Computed values

tetragonal Sn(100)/tetragonal Zr<sub>5</sub>Te<sub>4</sub>(110) junction | r2SCAN+rVV10 | work of separation 0.969 J/m² | shortest distance across 3.07 Å | contact potential 0.420 eV
hexagonal LiO(0001)/cuprite Cu<sub>2</sub>O(111) junction | r2SCAN+rVV10 | work of separation 1.46 J/m² | shortest distance across 1.77 Å | interface dipole -2.35 eV
Fm-3m PbTe(100) on Fm-3m KBr(100), fit 2 | r2SCAN+rVV10 | work of separation 0.238 J/m² | shortest distance across 3.41 Å | interface dipole 0.463 eV
cubic GaP(110)/perovskite PrScO<sub>3</sub>(100) junction | r2SCAN+rVV10 | work of separation 1.51 J/m² | shortest distance across 1.91 Å | interface dipole 1.46 eV
fcc Ni(100)/fcc Au(111) junction, coincidence cell 2 | r2SCAN+rVV10 | work of separation 3.45 J/m² | shortest distance across 2.58 Å | contact potential -0.227 eV
P4/mmm TiAl(110) on R-3m Ba2NF(0001), fit 2 | r2SCAN+rVV10 (remark: this method failed a lab check: work of separation) | work of separation 1.21 J/m²
cubic SrMnO<sub>3</sub>(111)/rhombohedral Al<sub>2</sub>O<sub>3</sub>(01-12) junction | r2SCAN+rVV10 | work of separation 1.92 J/m² | shortest distance across 1.71 Å | interface dipole -1.61 eV
Au(111) in contact with Fe2P-structured Pd<sub>2</sub>Si(11−21) | r2SCAN+rVV10 | work of separation 2.35 J/m² | work of adhesion (at most twice the metal's surface energy) 2.35 J/m² | contact angle 23 degrees | spacing 1.96 Å
P63/mmc BN(0001) on Immm CsO(010), fit 2 | r2SCAN+rVV10 | work of separation 0.353 J/m² | shortest distance across 2.89 Å | interface dipole 0.373 eV
tetragonal Ta<sub>2</sub>Ni(211)/orthorhombic Cs<sub>2</sub>S<sub>3</sub>(110) junction | r2SCAN+rVV10 (remark: this method failed a lab check: work of separation) | work of separation 2.64 J/m²
rock-salt NdTe(100)/cubic TiC(100) junction, coincidence cell 2 | r2SCAN+rVV10 | work of separation 1.38 J/m² | shortest distance across 2.53 Å | contact potential -1.59 eV
monoclinic Zn<sub>2</sub>V<sub>2</sub>O<sub>7</sub>(110)/triclinic HfZrO<sub>4</sub>(110) [baddeleyite (110)] junction | r2SCAN+rVV10 | work of separation 1.56 J/m² | shortest distance across 1.90 Å | interface dipole 1.00 eV